Computed values

Calculations on GeMo2 (P-31m) with HISS yield a volume of the unit cell (9 atoms) of 163.0 Å³.
Calculations on GeRu2Zr (Fm-3m) with PBEsol yield a cell volume V (16 atoms) of 239.6 Å³.
Calculations on BaNiSi (Pnma) with r2SCAN yield a cell volume V (Z = 4) of 295.8 Å³.
Calculations on AsIn4P2Te (Cmmm) with MACE-MPA-0 (machine-learned potential) yield a volume of the unit cell (16 atoms) of 381.4 Å³.
Calculations on Al5Nb (R-3c) with r2SCAN yield a volume of the unit cell (hexagonal axes, Z = 6) of 577.9 Å³.
Calculations on Ge5Sb2Te5 (P3m1) with r2SCAN+D4 yield a unit-cell volume (12 atoms) of 342.0 Å³.
Calculations on ordered Ga0.5In0.5Sb (F-43m) with PBEsol yield a unit cell volume of 2023 Å³, a number of atoms in the cell of 64 and a volume per atom of 31.61 Å³.
With MACE-MPA-0 (machine-learned potential), we obtain for BaAu2O4 (I41/a) a volume of the unit cell (Z = 4) of 449.5 Å³.